formula; space group; case; method; remark; result
PuNi3-type Fe3Gd; R-3m, No. 166; -; r2SCAN; -; bulk modulus B_0 103 GPa
Ni3Ta; P63/mmc, No. 194; -; HSE06; doubtful: it includes the strain energy of another functional's geometry; ΔE_f -0.27 eV atom⁻¹
ZrS3 on In2Se3-oct; -; -; r2SCAN+rVV10; -; "interlayer binding energy 14.24 meV/Å²; interlayer distance d 3.414 Å; interface dipole -0.079 eV"
Fe2As; P4/nmm, No. 129; -; PBE+U; -; net magnetic moment μ 0.10 μB/atom
β-Ga2O3; C2/m; F on O's site next to Li on Ga's site; HSE06; -; "pair binding energy (Fermi level at the host's own trapped hole's level, positive if bound) 0.33 eV; pair binding energy (E_F at midgap, positive if bound) 1.65 eV; pair binding energy (E_F at the CBM, positive if bound) 1.65 eV; pair binding energy (neutral defects, positive if bound) 4.22 eV"
CuPt-ordered Ga2AsP; -; hole transport; HSE06 + SOC; -; "Seebeck coefficient (1e+18 cm⁻³ doping, 900 K) 618 uV/K; Seebeck coefficient (1e+19 cm⁻³ doping, 900 K) 422 uV/K; Seebeck coefficient (1e+20 cm⁻³ doping, 900 K) 241 uV/K; Seebeck coefficient (1e+21 cm⁻³ doping, 900 K) 105 uV/K"
Co2ScYGe2; P-3m1, No. 164; -; r2SCAN; -; electronic DOS at the Fermi energy 0.36 per eV per atom
Sr4As2O; I4/mmm, No. 139; -; r2SCAN+rVV10; -; "ratio of bulk to shear moduli (K/G) 1.44; longitudinal elastic wave velocity (v_l) 4.75 km/s; v_t 2.85 km/s; average elastic wave velocity v_m 3.15 km/s; θ_Debye 313 K; amorphous limit of the lattice thermal conductivity 0.64 W/(m·K)"
Au2RbCs5O; I4mm, No. 107; -; r2SCAN; -; "NN Cs–O separation 2.73 Å; NN Rb–O separation 2.75 Å; NN Cs–Au separation 4.06 Å"
CsCl-type CoSi; Pm-3m; neutral Co vacancy, Co-rich; r2SCAN; -; E_form 0.54 eV
NbZr3C4; R-3m, No. 166; -; r2SCAN; -; "mean Zr Bader volume 11.3 Å^3; mean Nb Bader volume 11.4 Å^3; mean C Bader volume 13.8 Å^3"
Nb4NiRh4; I4/mmm; -; r2SCAN; elastically unstable; "elastic modulus c11 248 GPa; elastic modulus c12 258 GPa; elastic modulus c13 200 GPa; elastic modulus c33 293 GPa; elastic modulus c44 112 GPa; elastic modulus c66 84.7 GPa"